{"compound": "Ru3Rh", "space_group": "P63/mmc", "method": "DFT (r2SCAN)", "magnetic moment [μB per formula unit]": 0.00}
{"compound": "Pb2RuNbO6", "space_group": "P4/mcc, no. 124", "method": "DFT (PBEsol)", "remark": "another spin order may be lower", "net magnetic moment [μB/formula unit]": 0.79}
{"compound": "LaNbMnGe2", "space_group": "I-4m2, no. 119", "method": "DFT (r2SCAN)", "total magnetic moment per formula unit [μB]": 2.8}
{"compound": "EuY3In4", "space_group": "I4/mmm", "method": "DFT (r2SCAN)", "net magnetic moment [μB per formula unit]": 0.00}
{"compound": "TiO(SO4)", "space_group": "Pnma", "method": "r2SCAN+rVV10", "magnetic moment [μB/formula unit]": 0.00}
{"compound": "LiFeGa2", "space_group": "Fm-3m, no. 225", "method": "DFT (r2SCAN)", "net magnetic moment [μB/formula unit]": 0.00}
{"compound": "InBF4", "space_group": "Pnma", "method": "r2SCAN+rVV10", "total magnetic moment [μB per formula unit]": 0.00}
{"compound": "AgRuVO6", "space_group": "C2/c, no. 15", "method": "DFT (r2SCAN)", "total magnetic moment [μB/formula unit]": 0.00}
{"compound": "NiMn2(PO4)3", "space_group": "C2, no. 5", "method": "r2SCAN+U", "total spin moment [μB/formula unit]": 0.00}
{"compound": "Os3Zn2B2", "space_group": "P63/mmc, no. 194", "method": "DFT (r2SCAN)", "net magnetic moment [μB/formula unit]": 0.00}
{"compound": "Fe2MoAl", "space_group": "Fm-3m, no. 225", "method": "DFT (r2SCAN)", "total magnetic moment [μB per formula unit]": 0.00}
{"compound": "CoP2", "space_group": "Pbca, no. 61", "method": "DFT (r2SCAN)", "net magnetic moment [μB per formula unit]": 0.00}